Simulation summary

Mn<sub>2</sub>CuIn<sub>3</sub> in P4/mmm was studied in MACE-MPA-0 (machine-learned potential), where its elastic constant C<sub>44</sub> equals 29.28 GPa, its Poisson's ratio (Voigt–Reuss–Hill average) equals 0.349, its v<sub>L</sub> (polycrystal) equals 3.457 km s⁻¹, its polycrystalline shear wave velocity equals 1.664 km s⁻¹ and its Debye temperature (elastic) equals 213.1 K.
Be2Cd3S4Te in R3m was studied in PET-OMat-S (machine-learned potential), where its elastic constant C<sub>44</sub> equals 19.50 GPa, its Poisson's ratio (Voigt–Reuss–Hill average) equals 0.346, its v<sub>L</sub> (polycrystal) equals 4.317 km s⁻¹, its polycrystalline shear wave velocity equals 2.093 km s⁻¹ and its Debye temperature (elastic) equals 246.0 K.
Within PBEsol, MgPd<sub>2</sub>Ga in Fm-3m is found to have an elastic constant C<sub>44</sub> of 73.32 GPa and a Poisson's ratio (Voigt–Reuss–Hill average) of 0.396.
Within SevenNet-l3i5 (machine-learned potential), CuSc<sub>3</sub>As<sub>2</sub>Te<sub>2</sub> in P-4m2 is found to have an elastic constant C<sub>44</sub> of 7.24 GPa, a Poisson's ratio (Voigt–Reuss–Hill average) of 0.429, a v<sub>L</sub> (polycrystal) of 3.520 km s⁻¹, a polycrystalline shear wave velocity of 1.238 km s⁻¹ and a Debye temperature (elastic) of 135.1 K.
Within PBEsol, MgHg<sub>3</sub>S<sub>3</sub>Se in R3m is found to have an elastic constant C<sub>44</sub> of 13.53 GPa, a Poisson's ratio (Voigt–Reuss–Hill average) of 0.375, a v<sub>L</sub> (polycrystal) of 3.432 km s⁻¹, a polycrystalline shear wave velocity of 1.535 km s⁻¹ and a Debye temperature (elastic) of 175.3 K.
HgGaSbSe in R3m was studied in PBEsol, where its elastic constant C<sub>44</sub> equals 20.56 GPa, its Poisson's ratio (Voigt–Reuss–Hill average) equals 0.303, its v<sub>L</sub> (polycrystal) equals 3.450 km s⁻¹, its polycrystalline shear wave velocity equals 1.834 km s⁻¹ and its Debye temperature (elastic) equals 199.3 K.
Within PET-MAD-S 1.6 (machine-learned potential), Hg<sub>5</sub>Se<sub>2</sub>Te<sub>3</sub> in R3m is found to have an elastic constant C<sub>44</sub> of 7.82 GPa, a Poisson's ratio (Voigt–Reuss–Hill average) of 0.384, a v<sub>L</sub> (polycrystal) of 2.652 km s⁻¹, a polycrystalline shear wave velocity of 1.151 km s⁻¹ and a Debye temperature (elastic) of 120.4 K.
Within PET-OMAD-S (machine-learned potential), AgTaN<sub>2</sub> in I-42d is found to have an elastic constant C<sub>44</sub> of 23.59 GPa, a highest Gamma-point phonon wavenumber of the calculated cell of 907.4 cm^-1, a Poisson's ratio (Voigt–Reuss–Hill average) of 0.415, a v<sub>L</sub> (polycrystal) of 4.286 km s⁻¹, a polycrystalline shear wave velocity of 1.632 km s⁻¹ and a Debye temperature (elastic) of 226.7 K.
Within PET-OMAD-S (machine-learned potential), Zr<sub>2</sub>Ta<sub>2</sub>Cu in I4/mmm is found to have an elastic constant C<sub>44</sub> of 54.47 GPa, a Poisson's ratio (Voigt–Reuss–Hill average) of 0.359, a v<sub>L</sub> (polycrystal) of 4.047 km s⁻¹, a polycrystalline shear wave velocity of 1.900 km s⁻¹ and a Debye temperature (elastic) of 242.2 K.
Within r2SCAN, CaRu<sub>2</sub>S<sub>6</sub> in P-31m is found to have an elastic constant C<sub>44</sub> of 80.60 GPa, a highest Gamma-point phonon wavenumber of the calculated cell of 401.8 cm^-1, a Poisson's ratio (Voigt–Reuss–Hill average) of 0.246, a v<sub>L</sub> (polycrystal) of 6.500 km s⁻¹, a polycrystalline shear wave velocity of 3.772 km s⁻¹ and a Debye temperature (elastic) of 473.1 K.
PdCo6Sn4 in P3m1 was studied in PET-OMat-S (machine-learned potential), where its elastic constant C<sub>44</sub> equals 32.58 GPa, its Poisson's ratio (Voigt–Reuss–Hill average) equals 0.371, its v<sub>L</sub> (polycrystal) equals 3.987 km s⁻¹, its polycrystalline shear wave velocity equals 1.805 km s⁻¹ and its Debye temperature (elastic) equals 243.2 K.
Sn<sub>5</sub>Ge<sub>10</sub>Pb in P3m1 was studied in MACE-MPA-0 (machine-learned potential), where its elastic constant C<sub>44</sub> equals 18.86 GPa, its Poisson's ratio (Voigt–Reuss–Hill average) equals 0.319, its v<sub>L</sub> (polycrystal) equals 3.762 km s⁻¹, its polycrystalline shear wave velocity equals 1.941 km s⁻¹ and its Debye temperature (elastic) equals 213.0 K.
Within PET-OMat-S (machine-learned potential), AgAuIn<sub>4</sub> in P4/mmm is found to have an elastic constant C<sub>44</sub> of 20.04 GPa, a Poisson's ratio (Voigt–Reuss–Hill average) of 0.332, a v<sub>L</sub> (polycrystal) of 2.873 km s⁻¹, a polycrystalline shear wave velocity of 1.440 km s⁻¹ and a Debye temperature (elastic) of 164.0 K.
ZrNbRuN<sub>3</sub> in P6<sub>3</sub>22 was studied in MACE-MPA-0 (machine-learned potential), where its elastic constant C<sub>44</sub> equals 83.21 GPa, its Poisson's ratio (Voigt–Reuss–Hill average) equals 0.332, its v<sub>L</sub> (polycrystal) equals 7.240 km s⁻¹, its polycrystalline shear wave velocity equals 3.628 km s⁻¹ and its Debye temperature (elastic) equals 545.6 K.